* rhombohedral InCuSe [R-3m]: HSE06 calculated bandgap energy 0.00 eV
* triclinic Mn₄Al₁₁: r2SCAN total magnetic moment per atom 0.14 μ_B/atom